Calculations on NbTi3Si4 (Pmmm) with DFT (PBEsol) yield a unit cell volume (Z = 1) of 115.8 Å³.